DFT results

GeHfSe (P4/nmm) by PET-OMAD-S (machine-learned potential) -> S at 298.15 K 103.08 J/(mol K)
Co-Ni compound Co3Ni (I4/mmm), at p = 2 GPa by PBEsol+DMFT -> Sommerfeld coefficient γ 58.52 mJ/(mol K²)
ScCoPtIn (F-43m) by DFT (r2SCAN) -> E_above_hull 66 meV per atom, cohesive energy 4.91 eV per atom, density of states at the Fermi level 0.27 per eV per atom, bare Sommerfeld coefficient 2.52 mJ/(mol K²), volumetric mass density 10.36 g/cc, SOC-corrected formation energy -0.694 eV per atom
Ba5Ir2O9 (barium iridium oxide) (P321) by DFT (r2SCAN) -> phonon entropy at 50 K 53 J/(mol K), phonon entropy at 100 K 146 J/(mol K), phonon entropy at 200 K 307 J/(mol K), phonon entropy at 298 K 432 J/(mol K), phonon entropy at 600 K 686 J/(mol K), phonon entropy at 1000 K 885 J/(mol K)